Task: estimate the r²SCAN result for Sn2RhMg6 [P-62m].
Answer: stiffness coefficient c11 103 GPa, stiffness coefficient c12 33.4 GPa, stiffness coefficient c13 36.5 GPa, stiffness coefficient c33 75.5 GPa and stiffness coefficient c44 17.3 GPa

Task: estimate the r²SCAN result for CsY(NH2)4 [C2/c].
Answer: hole mass along the b-axis 3.3 mₑ, hole effective mass at 10° from the c* axis 3.7 mₑ and effective mass of holes at 10° to the a-axis 6.1 mₑ

Task: estimate the PBEsol+DMFT result for Ru2LaSb2 [Fmmm].
Answer: largest lasting magnetic moment of any d shell in the paramagnetic regime 0.066 μ_B, largest instantaneous d-shell moment m_inst 1.442 μ_B and quasiparticle mass renormalization 1.104

Task: estimate the r²SCAN result for Mo2Si [I4/mcm].
Answer: density of states within about 0.2 eV of the Fermi energy 0.700 states/eV per atom

Task: estimate the r2SCAN+U result for MgNiTiP3O12 [R3c].
Answer: nearest-neighbour bond length d(P–O) 1.51 Å, nearest-neighbour bond length d(Ti–O) 1.87 Å, nearest-neighbour bond length d(Ni–O) 1.93 Å and nearest-neighbour bond length d(Mg–O) 2.09 Å

Task: estimate the r²SCAN result for Au4AgLa2Ge3 [P-4m2].
Answer: real part of the dielectric function at 633 nm 0.68 and imaginary part of the dielectric function at 633 nm 23

Task: estimate the GGA-PBEsol result for Cs2ZnI4 [P21/m].
Answer: direction-averaged hole mass mh (harmonic mean) 0.681 mₑ, Hill shear modulus 3.87 GPa, Hill-averaged Young's modulus 10.00 GPa, Hill-averaged Poisson ratio 0.292 and polycrystalline longitudinal elastic wave velocity vl 1.730 km/s

Task: estimate the HSE06 result for Ba3Sr4B3O9F5 [P63mc].
Answer: computed minimum vertical gap between the valence and conduction bands 6.20 eV and computed band gap including spin-orbit coupling 6.19 eV

Task: estimate the r²SCAN result for a statistically disordered mixed crystal of Cu1−xPtx (x = 0.254) [Fm-3m].
Answer: average volume per atom 12.6 Å³ per atom

Q: What does r²SCAN give for ZrCu2Ba2S5 [C2/m]?
A: The shear elastic modulus is 34.1 GPa, the Young modulus is 86.0 GPa, the Poisson's ratio (μ) is 0.26, the density is 4.86 g/cm³, the bulk modulus (K) is 59.5 GPa and the universal anisotropy index A^U is 0.42.

Q: What does r²SCAN give for MnSmB4 [Pbam]?
A: The stiffness coefficient c11 is 478 GPa, the stiffness coefficient c12 is 47.5 GPa, the stiffness coefficient c13 is 69.9 GPa, the stiffness coefficient c22 is 470 GPa, the stiffness coefficient c23 is 68.6 GPa and the stiffness coefficient c33 is 312 GPa.

Task: estimate the r²SCAN result for Ga4InPt3Ca2 [P-4m2].
Answer: calcium 3d density of states at the Fermi energy per eV per calcium atom 0.38, platinum 5d density of states at the Fermi energy per eV per platinum atom 0.29, indium 5s density of states at the Fermi energy per eV per indium atom 0.045, indium 5p density of states at the Fermi energy per eV per indium atom 0.27, gallium 4s density of states at the Fermi energy per eV per gallium atom 0.052 and gallium 4p density of states at the Fermi energy per eV per gallium atom 0.47

Q: What does HSE06 give for PbRb2F6 [P-3m1]?
A: The computed minimum vertical gap between the valence and conduction bands is 5.67 eV, the computed band gap including spin-orbit coupling is 5.66 eV and the computed minimum direct band gap with spin-orbit coupling is 5.67 eV.

Q: What does r²SCAN give for Ti4MgS8 [R-3m]?
A: The average volume per atom is 19.3 Å³ per atom.

Q: What does r2SCAN+rVV10 shifted to the HSE06 gap give for PuO2(IO3)2 [P21/c]?
A: The index of refraction at 589 nm along a principal axis tilted 58° from a is 1.97, the n (E ∥ b, λ = 589 nm) is 2.15 and the n at 589 nm along the indicatrix axis 30° from the crystallographic c axis is 2.15.

Q: What does r2SCAN+rVV10 give for trigonal Ge4Sb2Te7 (remark: with spin-orbit coupling)?
A: The energy relative to competing phases is 31 meV per atom.

Q: What does r²SCAN give for K4H4TeS3 [P1]?
A: The average volume per atom is 23.5 Å³ per atom.

Q: What does r²SCAN give for the (10-10) surface of YCo5 [P6/mmm] (ending in Co over 2 Co)?
A: The electron work function is 4.83 eV.

Task: estimate the HSE06 result for hole carriers in SnAgPr [P63mc].
Answer: peak thermoelectric power factor per relaxation time at 300 K 1.1 ×10¹⁰ W/(m K² s), peak thermoelectric power factor per relaxation time at 600 K 4.2 ×10¹⁰ W/(m K² s) and peak thermoelectric power factor per relaxation time at 900 K 8.4 ×10¹⁰ W/(m K² s)

Task: estimate the HSE06 result for GaZnLiSi3S3 [Pmc21].
Answer: computed E_gap 1.11 eV

Task: estimate the r2SCAN+rVV10 result for P42/mnm IrO2(110) on R-3m Bi2Te3(0001) (remark: this method failed a lab check: work of separation).
Answer: work of interfacial separation 0.78 J m-2

Q: What does HSE06 give for the (11-20) surface of AgCu3Ni2Sn2 [R-3m] (10.7 Å film) (remark: doubtful: it includes the strain energy of another functional's geometry)?
A: The γ_surf is 1.08 J m-2.

Q: What does Stillinger-Weber (force field) give for ZnCd3SeTe3 [R3m]?
A: The frequency of the lowest Γ-point optical mode (negative values denote imaginary frequencies) is 39.61 cm-1.

Task: estimate the HSE06+D3 result for PtHf2S6 [P-3m1] (uniaxial strain ε = -1% along [11-20]) (remark: without LO-TO splitting).
Answer: top zone-centre optical mode 353 cm-1

Task: estimate the HSE06 result for Mo2SiC [Imm2].
Answer: computed E_gap 0.00 eV

Q: What does r2SCAN+rVV10 give for Hg2MgS3 [Cmc21] (300 K)?
A: The phonon thermal conductivity along the a axis is 0.52 W/mK, the LTC along the b-axis is 0.59 W/mK and the lattice thermal conductivity along [001] is 0.84 W/mK.

Task: estimate the r²SCAN result for PdMoTi3 [Cmcm].
Answer: shear elastic modulus 71.8 GPa, Young modulus 188 GPa, Poisson's ratio (μ) 0.31, density 7.34 g/cm³, bulk modulus (K) 163 GPa and universal anisotropy index A^U 0.20

Q: What does r²SCAN give for Cd2SiF8 [C2/m]?
A: The energy above the ground-state hull is 48 meV per atom, the cohesion energy is 4.14 eV atom⁻¹ and the density is 4.90 g/cm³.

Task: estimate the r2SCAN+rVV10 result for PbSnSeTe [P63mc] (in the unit cell of SnCdSeTe).
Answer: frequency of the lowest Γ-point optical mode (negative values denote imaginary frequencies) -34.83 cm-1

Q: What does r2SCAN+rVV10 give for Fm-3m PrH2(111) on Fm-3m YSe(100)?
A: The work of interfacial separation is 0.908 J m-2, the minimum distance across the interface d_min is 2.10 Å and the work function of the film minus that of the substrate is 0.0712 eV.

Q: What does optPBE-vdW give for Tl2Al2SSe3 [P3m1]?
A: The frequency of the lowest Γ-point optical mode (negative values denote imaginary frequencies) is 30.77 cm-1.

Task: estimate the r2SCAN+rVV10 result for ordered ZnTe0.5Se0.5 [P-4m2].
Answer: area fraction of {001} facets in the Wulff shape 0.0 %